DFT results

Task: estimate the r2SCAN result for CaYZn2Al2 (P-3m1, no. 164).
Answer: σ_abs/V for a small spherical nanoparticle in water at λ = 400–700 nm 20 μm²/μm³ and σ_abs/V for a small spherical nanoparticle in water at λ = 700–1350 nm 5.8 μm²/μm³